Simulation summary

LiPaI6 [C2] was studied in r²SCAN+rVV10, where its NN Li–I separation equals 2.86 angstrom and its NN Pa–I separation equals 2.92 angstrom. the copper scandium telluride Cu3Sc3Te8 [R-3m, rhombohedral] was studied in Meep, on r²SCAN, where its extinction ratio of the wire-grid polariser at a wavelength of 365 nm equals 14.9 dB and its wire-grid polarizer transmittance at 365 nm equals 70 %. Ni5HfO4(BO3)2 [Pnma, orthorhombic] was studied in r²SCAN+U, where its ΔE_hull equals 0.0 meV per atom, its density equals 6.17 g/cm³ and its energy of formation including the spin-orbit interaction equals -2.087 eV per atom. Within r²SCAN+rVV10, the uranium tin telluride USnTe [P4/nmm, tetragonal] is found to have a magnetic moment per atom of 0.00 Bohr magnetons per atom. NaCl-type ScSe was studied in r2SCAN, where its absorption cross section per particle volume (C_abs/V) for a small sphere immersed in water, 400 to 700 nm equals 40 μm²/μm³ and its absorption cross section per particle volume (C_abs/V) for a small sphere immersed in water, 700 to 1350 nm equals 9.7 μm²/μm³. intermetallic Ba4Zn3 [R-3m, rhombohedral] was studied in r2SCAN, where its B_0 equals 17 GPa. the nickel iridium silicide Ni2IrSi [Fmmm, orthorhombic] was studied in r2SCAN, where its stiffness matrix element C44 equals 99.8 GPa, its stiffness matrix element C55 equals 128 GPa and its stiffness matrix element C66 equals 111 GPa. Within r2SCAN, a self-trapped hole (STH) in silver hafnium fluoride Ag3HfF7 [Cm, monoclinic] is found to have a polaron stabilization energy of 1.54 eV, an energy level above the valence band maximum of 3.00 eV and a lattice distortion energy of 1.46 eV.